Ag1 Te1 [P6₃mc, hexagonal] | DFT-PBE | cell volume V 125.4 Å³ | number of atoms in the cell 4
Sc2 Se2 Te2 Zn1 [C2, monoclinic] | SevenNet-l3i5 (machine-learned potential) | cell volume V 455.2 Å³ | number of formula units Z 2